DFT results

[GGA-PBEsol] AuScO2 [P63/mmc] (remark: without LO-TO splitting): highest phonon wavenumber at q = 0 (without LO–TO splitting) = 694 1/cm